| Crystal | Symmetry | Case | Method | Result | measured |
|---|---|---|---|---|---|
| Ca₄Ga₃Al₃O₁₂Te | P4̄3n | - | a learned potential, harmonic, on a structure that the potential relaxed and DFT didn't | ω_upper/ω_lower of the lowest phonon gap (MLIP, 1 if none) 1.05; zero-point energy from a machine-learned potential 71.5 meV atom⁻¹; vibrational entropy at 298 K by a learned potential 481 J/(mol K) | - |
| Mn₅O₈ | C2/m | - | a learned potential, harmonic, on a structure that the potential relaxed and DFT didn't | ω_upper/ω_lower of the lowest phonon gap (MLIP, 1 if none) 1; zero-point energy from a machine-learned potential 73.6 meV atom⁻¹; vibrational entropy at 298 K by a learned potential 205 J/(mol K) | - |
| CaMg₂In | Fm3̄m | - | PET-OMat, harmonic, on a structure that the potential relaxed and DFT didn't | ω_upper/ω_lower of the lowest phonon gap (MLIP, 1 if none) 1.16; zero-point energy from a machine-learned potential 25.6 meV atom⁻¹; vibrational entropy at 298 K by a learned potential 158.0 J/(mol K) | - |
| zinc antimony nitride (Zn2SbN3) | Imm2 | element: Sb | a learned potential, harmonic, on a structure that the potential relaxed and DFT didn't | ω_upper/ω_lower of the lowest phonon gap (MLIP, 1 if none) 1.49; zero-point energy from a machine-learned potential 69.1 meV atom⁻¹; vibrational entropy at 298 K by a learned potential 118.2 J/(mol K); average vibrational frequency of Sb from a machine-learning potential 210 1/cm; single-axis rms vibrational amplitude of antimony at 298 K with a machine learning interatomic potential 0.061 angstrom | - |
| RbMg4PbBi2 | P4/mmm | element: Rb | PET-MAD, harmonic (on a structure that the potential relaxed and DFT didn't) | ω_upper/ω_lower of the lowest phonon gap (MLIP, 1 if none) 1.45; zero-point energy from a machine-learned potential 24.1 meV atom⁻¹; vibrational entropy at 298 K by a learned potential 336.0 J/(mol K); MLIP harmonic CV(298 K) 191.2 J/(mol K); average vibrational frequency of Rb from a machine-learning potential 59 1/cm; single-axis rms vibrational amplitude of rubidium at 298 K with a machine learning interatomic potential 0.170 angstrom | - |
| LaAl | Pm3̄m | - | a learned potential, harmonic, on a structure that the potential relaxed and DFT didn't | ω_upper/ω_lower of the lowest phonon gap (MLIP, 1 if none) 1.47; zero-point energy from a machine-learned potential 27.4 meV atom⁻¹; vibrational entropy at 298 K by a learned potential 76.0 J/(mol K) | - |
| CaLaGe₃ | Cmcm | - | a learned potential, harmonic, on a structure that the potential relaxed and DFT didn't | ω_upper/ω_lower of the lowest phonon gap (MLIP, 1 if none) 1; zero-point energy from a machine-learned potential 25.5 meV atom⁻¹; vibrational entropy at 298 K by a learned potential 189.0 J/(mol K) | - |
| PuMnH₈ | P4/nnc | - | PET-OMat, harmonic (on a structure that the potential relaxed and DFT didn't) | ω_upper/ω_lower of the lowest phonon gap (MLIP, 1 if none) 1.47; zero-point energy from a machine-learned potential 166.2 meV atom⁻¹; vibrational entropy at 298 K by a learned potential 114 J/(mol K); MLIP harmonic CV(298 K) 106 J/(mol K) | - |
| RbVCl₆ | R3̄ | element: Rb | a learned potential, harmonic, on a structure that the potential relaxed and DFT didn't | ω_upper/ω_lower of the lowest phonon gap (MLIP, 1 if none) 1.41; zero-point energy from a machine-learned potential 30.1 meV atom⁻¹; vibrational entropy at 298 K by a learned potential 303.2 J/(mol K); average vibrational frequency of Rb from a machine-learning potential 58 1/cm; single-axis rms vibrational amplitude of rubidium at 298 K with a machine learning interatomic potential 0.201 angstrom | - |
| La2IClO6 | P21212 | element: I | a learned potential, harmonic, on a structure that the potential relaxed and DFT didn't | ω_upper/ω_lower of the lowest phonon gap (MLIP, 1 if none) 1.13; zero-point energy from a machine-learned potential 63.2 meV atom⁻¹; vibrational entropy at 298 K by a learned potential 226 J/(mol K); average vibrational frequency of I from a machine-learning potential 289 1/cm | - |
| Pd2AgH2 | I4/mmm | element: H | PET-OMAD, harmonic (on a structure that the potential relaxed and DFT didn't) | ω_upper/ω_lower of the lowest phonon gap (MLIP, 1 if none) 1.77; zero-point energy from a machine-learned potential 51.9 meV atom⁻¹; vibrational entropy at 298 K by a learned potential 134.5 J/(mol K); MLIP harmonic CV(298 K) 103.5 J/(mol K); average vibrational frequency of H from a machine-learning potential 503 1/cm; single-axis rms vibrational amplitude of hydrogen at 298 K with a machine learning interatomic potential 0.213 angstrom | - |
| ReAlGe | I4mm | element: Ge | a learned potential, harmonic, on a structure that the potential relaxed and DFT didn't | ω_upper/ω_lower of the lowest phonon gap (MLIP, 1 if none) 1.06; zero-point energy from a machine-learned potential 42.0 meV atom⁻¹; vibrational entropy at 298 K by a learned potential 78.6 J/(mol K); average vibrational frequency of Ge from a machine-learning potential 204 1/cm; single-axis rms vibrational amplitude of germanium at 298 K with a machine learning interatomic potential 0.058 angstrom | - |
| IrAl₂ | Fm3̄m | - | a learned potential, harmonic, on a structure that the potential relaxed and DFT didn't | ω_upper/ω_lower of the lowest phonon gap (MLIP, 1 if none) 1.47; zero-point energy from a machine-learned potential 40.4 meV atom⁻¹; vibrational entropy at 298 K by a learned potential 86.1 J/(mol K) | - |
| CsWO₄H | P2₁/c | - | a learned potential, harmonic, on a structure that the potential relaxed and DFT didn't | ω_upper/ω_lower of the lowest phonon gap (MLIP, 1 if none) 1.06; zero-point energy from a machine-learned potential 99.5 meV atom⁻¹; vibrational entropy at 298 K by a learned potential 158.9 J/(mol K) | - |
| NaLaMgTeO₆ | R3 | - | a learned potential, harmonic, on a structure that the potential relaxed and DFT didn't | ω_upper/ω_lower of the lowest phonon gap (MLIP, 1 if none) 1.08; zero-point energy from a machine-learned potential 66.5 meV atom⁻¹; vibrational entropy at 298 K by a learned potential 202 J/(mol K) | - |
| AgBiSnSe₃ | P3m1 | element: Ag | PET-MAD, harmonic (on a structure that the potential relaxed and DFT didn't) | ω_upper/ω_lower of the lowest phonon gap (MLIP, 1 if none) 1; zero-point energy from a machine-learned potential 16.1 meV atom⁻¹; vibrational entropy at 298 K by a learned potential 297.6 J/(mol K); MLIP harmonic CV(298 K) 147.0 J/(mol K); average vibrational frequency of Ag from a machine-learning potential 57 1/cm; single-axis rms vibrational amplitude of silver at 298 K with a machine learning interatomic potential 0.167 angstrom | - |
| KTaTe₂ | P6̄m2 | element: Te | a learned potential, harmonic, on a structure that the potential relaxed and DFT didn't | ω_upper/ω_lower of the lowest phonon gap (MLIP, 1 if none) 1; zero-point energy from a machine-learned potential 24.5 meV atom⁻¹; vibrational entropy at 298 K by a learned potential 155.6 J/(mol K); average vibrational frequency of Te from a machine-learning potential 134 1/cm; single-axis rms vibrational amplitude of tellurium at 298 K with a machine learning interatomic potential 0.083 angstrom | - |
| ScCrF₆ | Imma | - | PET-OMat, harmonic (on a structure that the potential relaxed and DFT didn't) | ω_upper/ω_lower of the lowest phonon gap (MLIP, 1 if none) 1; zero-point energy from a machine-learned potential 54.7 meV atom⁻¹; vibrational entropy at 298 K by a learned potential 184.8 J/(mol K); MLIP harmonic CV(298 K) 164.8 J/(mol K) | - |
| ZrOsH2 | P4/mmm | element: H | PET-MAD, harmonic (on a structure that the potential relaxed and DFT didn't) | ω_upper/ω_lower of the lowest phonon gap (MLIP, 1 if none) 2.03; zero-point energy from a machine-learned potential 85.2 meV atom⁻¹; vibrational entropy at 298 K by a learned potential 91.2 J/(mol K); MLIP harmonic CV(298 K) 66.8 J/(mol K); average vibrational frequency of H from a machine-learning potential 799 1/cm; single-axis rms vibrational amplitude of hydrogen at 298 K with a machine learning interatomic potential 0.171 angstrom | - |
| LiZr₂MoIn₂ | P4/mmm | - | a learned potential, harmonic, on a structure that the potential relaxed and DFT didn't | ω_upper/ω_lower of the lowest phonon gap (MLIP, 1 if none) 1.34; zero-point energy from a machine-learned potential 30.2 meV atom⁻¹; vibrational entropy at 298 K by a learned potential 211.2 J/(mol K) | - |
| CsBaBi | P4/nmm | element: Cs | PET-MAD, harmonic (on a structure that the potential relaxed and DFT didn't) | ω_upper/ω_lower of the lowest phonon gap (MLIP, 1 if none) 1; zero-point energy from a machine-learned potential 10.7 meV atom⁻¹; vibrational entropy at 298 K by a learned potential 180.9 J/(mol K); MLIP harmonic CV(298 K) 74.1 J/(mol K); average vibrational frequency of Cs from a machine-learning potential 37 1/cm; single-axis rms vibrational amplitude of cesium at 298 K with a machine learning interatomic potential 0.252 angstrom | - |
| Co₂CrBr₆ | Pnnm | - | a learned potential, harmonic, on a structure that the potential relaxed and DFT didn't | ω_upper/ω_lower of the lowest phonon gap (MLIP, 1 if none) 1.04; zero-point energy from a machine-learned potential 23.7 meV atom⁻¹; vibrational entropy at 298 K by a learned potential 368.1 J/(mol K) | - |
| NaLaO2 | R-3m | - | a learned potential, harmonic, on a structure that the potential relaxed and DFT didn't | ω_upper/ω_lower of the lowest phonon gap (MLIP, 1 if none) 1; zero-point energy from a machine-learned potential 43.8 meV atom⁻¹; vibrational entropy at 298 K by a learned potential 109.6 J/(mol K) | - |
| NbAuAl | P63/mmc | - | PET-MAD, harmonic (on a structure that the potential relaxed and DFT didn't) | ω_upper/ω_lower of the lowest phonon gap (MLIP, 1 if none) 1.3; zero-point energy from a machine-learned potential 31.5 meV atom⁻¹; vibrational entropy at 298 K by a learned potential 104.7 J/(mol K); MLIP harmonic CV(298 K) 69.9 J/(mol K) | - |
| tantalum monohydride (TaH) | Cccm | element: H | PET-MAD, harmonic (on a structure that the potential relaxed and DFT didn't) | ω_upper/ω_lower of the lowest phonon gap (MLIP, 1 if none) 5.47; zero-point energy from a machine-learned potential 138.6 meV atom⁻¹; vibrational entropy at 298 K by a learned potential 40.0 J/(mol K); MLIP harmonic CV(298 K) 26.0 J/(mol K); average vibrational frequency of H from a machine-learning potential 1366 1/cm; single-axis rms vibrational amplitude of hydrogen at 298 K with a machine learning interatomic potential 0.124 angstrom | - |
| SrGa₂Sn₄ | Cm | element: Sr | PET-MAD, harmonic (on a structure that the potential relaxed and DFT didn't) | ω_upper/ω_lower of the lowest phonon gap (MLIP, 1 if none) 1; zero-point energy from a machine-learned potential 22.2 meV atom⁻¹; vibrational entropy at 298 K by a learned potential 299.6 J/(mol K); MLIP harmonic CV(298 K) 168.7 J/(mol K); average vibrational frequency of Sr from a machine-learning potential 78 1/cm; single-axis rms vibrational amplitude of strontium at 298 K with a machine learning interatomic potential 0.140 angstrom | - |
| RbPt₂Te₃ | R3̄m | element: Rb | a learned potential, harmonic, on a structure that the potential relaxed and DFT didn't | ω_upper/ω_lower of the lowest phonon gap (MLIP, 1 if none) 1.04; zero-point energy from a machine-learned potential 22.0 meV atom⁻¹; vibrational entropy at 298 K by a learned potential 258.6 J/(mol K); average vibrational frequency of Rb from a machine-learning potential 70 1/cm; single-axis rms vibrational amplitude of rubidium at 298 K with a machine learning interatomic potential 0.155 angstrom | - |
| FeO | R-3m | - | a learned potential, harmonic, on a structure that the potential relaxed and DFT didn't | ω_upper/ω_lower of the lowest phonon gap (MLIP, 1 if none) 1.32; zero-point energy from a machine-learned potential 56.1 meV atom⁻¹; vibrational entropy at 298 K by a learned potential 47.2 J/(mol K) | FeO (wüstite, Fm-3m): standard entropy 60.75 J/(mol K) (298.15 K, actual composition about Fe0.95O) |
| CuBe₂InTe₄ | I4̄2m | - | PET-OMAD, harmonic (on a structure that the potential relaxed and DFT didn't) | ω_upper/ω_lower of the lowest phonon gap (MLIP, 1 if none) 1.04; zero-point energy from a machine-learned potential 35.4 meV atom⁻¹; vibrational entropy at 298 K by a learned potential 281.6 J/(mol K); MLIP harmonic CV(298 K) 181.6 J/(mol K) | - |
| YTc2 | P63/mmc | at: M | PET-OMAD, harmonic, on a structure that the potential relaxed and DFT didn't | ω_upper/ω_lower of the lowest phonon gap (MLIP, 1 if none) 1; zero-point energy from a machine-learned potential 28.5 meV atom⁻¹; vibrational entropy at 298 K by a learned potential 103.5 J/(mol K); MLIP minimum phonon frequency at M (imaginary modes shown as negative) 73 1/cm | - |
| GdMgOsH₆ | F4̄3m | element: H | a learned potential, harmonic, on a structure that the potential relaxed and DFT didn't | ω_upper/ω_lower of the lowest phonon gap (MLIP, 1 if none) 1.07; zero-point energy from a machine-learned potential 138.5 meV atom⁻¹; vibrational entropy at 298 K by a learned potential 137.7 J/(mol K); average vibrational frequency of H from a machine-learning potential 1050 1/cm; single-axis rms vibrational amplitude of hydrogen at 298 K with a machine learning interatomic potential 0.166 angstrom | - |
| TcP2 | Pnnm | - | PET-MAD, harmonic (on a structure that the potential relaxed and DFT didn't) | ω_upper/ω_lower of the lowest phonon gap (MLIP, 1 if none) 1.16; zero-point energy from a machine-learned potential 46.0 meV atom⁻¹; vibrational entropy at 298 K by a learned potential 72.0 J/(mol K); MLIP harmonic CV(298 K) 65.7 J/(mol K) | - |